{"compound": "HgMgZn2Te4", "space_group": "Pm, No. 6", "method": "PET-OMat-S (machine-learned potential)", "unit cell volume [Å³]": 259.7, "number of formula units Z": 1}
{"compound": "Nb2CN", "space_group": "P4/mmm", "method": "PBEsol", "unit cell volume [Å³]": 43.03, "number of atoms in the cell": 4}
{"compound": "Y4Ag3Zn", "space_group": "P4/mmm, No. 123", "method": "r²SCAN", "volume of the unit cell [Å³]": 188.0, "number of formula units Z": 1}
{"compound": "H2HgGeO4", "space_group": "Pmc21, No. 26", "method": "PBEsol", "cell volume [Å³]": 154.5, "number of atoms in the cell": 16}
{"compound": "Sr2SnZrO6", "space_group": "Fm-3m, No. 225", "method": "PBE", "unit cell volume [Å³]": 566.7, "number of atoms in the cell": 40, "volume per atom [Å³]": 14.17}
{"compound": "Ca2CuZn3", "space_group": "R-3m, No. 166", "method": "HSE06", "cell volume (hexagonal axes) [Å³]": 362.3, "number of formula units Z": 3}
{"compound": "Fe3Rh", "space_group": "Pm-3m, No. 221", "method": "r²SCAN", "unit cell volume (Z = 1) [Å³]": 51.72}
{"compound": "Hf2Sn2Se3S5", "space_group": "Cm, No. 8", "method": "MACE-MPA-0+D3(BJ) (machine-learned potential)", "unit cell volume [Å³]": 555.2, "number of formula units Z": 2}
{"compound": "La2OBr2", "space_group": "P-3m1, No. 164", "method": "r2SCAN+rVV10", "conventional cell volume (Z = 1) [Å³]": 128.6}
{"compound": "CuAu-ordered CuInS2", "space_group": "P-4m2", "method": "PBEsol", "unit cell volume (4 atoms) [Å³]": 83.17, "volume per atom [Å³]": 20.79}
{"compound": "NbTiMoS6", "space_group": "P3m1, No. 156", "method": "rev-vdW-DF2", "unit-cell volume (Z = 1) [Å³]": 166.1}
{"compound": "LaPt4Hg", "space_group": "F-43m, No. 216", "method": "LDA", "volume of the conventional unit cell [Å³]": 433.0, "number of atoms in the cell": 24}
{"compound": "GeRuTe", "space_group": "P21/c, No. 14", "method": "r²SCAN", "conventional cell volume (12 atoms) [Å³]": 232.9}
{"compound": "MgNi5As2", "space_group": "I4/mmm", "method": "r²SCAN", "volume of the unit cell [Å³]": 199.2, "number of formula units Z": 2, "volume per atom [Å³]": 12.45}
{"compound": "SrNiSb", "space_group": "Pnma, No. 62", "method": "r²SCAN", "volume of the conventional unit cell [Å³]": 274.9, "number of atoms in the cell": 12}
{"compound": "Na2SrP2", "space_group": "I4/mmm, No. 139", "method": "HSE06", "conventional cell volume (Z = 2) [Å³]": 231.3}
{"compound": "hafnium oxysulfide", "space_group": "P213, No. 198", "method": "r2SCAN+rVV10", "cell volume (Z = 4) [Å³]": 181.7}
{"compound": "HfZr3C4", "space_group": "Pm-3m, No. 221", "method": "PET-OMAD-S (machine-learned potential)", "unit-cell volume [Å³]": 100.8, "number of formula units Z": 1}
{"compound": "RuSi2", "space_group": "Fm-3m, No. 225", "method": "LDA", "unit-cell volume (Z = 4) [Å³]": 176.2, "volume per atom [Å³]": 14.68}
{"compound": "SrMg2La", "space_group": "Fm-3m", "method": "WC", "unit cell volume (Z = 4) [Å³]": 518.7}
{"compound": "HfTiC", "space_group": "R3m, No. 160", "method": "PBEsol", "cell volume V (hexagonal axes, 9 atoms) [Å³]": 129.7}
{"compound": "C2H10BN", "space_group": "P21/c", "method": "HSE06+D3", "unit cell volume (Z = 4) [Å³]": 450.9}
{"compound": "CsAgSn2", "space_group": "Fd-3m, No. 227", "method": "r²SCAN", "unit cell volume [Å³]": 2328, "number of formula units Z": 16}
{"compound": "W2RuIrO8", "space_group": "Cmm2", "method": "PW91", "conventional cell volume (24 atoms) [Å³]": 269.2}